DFT results

Pd₃Fe (C2/m) by GGA-PBE -> volume of the unit cell 117.6 Å³, number of formula units Z 2
RuPd₂NiGe₂ (P-4m2) by PET-OMat-S (machine-learned potential) -> volume of the unit cell 88.33 Å³, number of atoms in the cell 6, volume per atom 14.72 Å³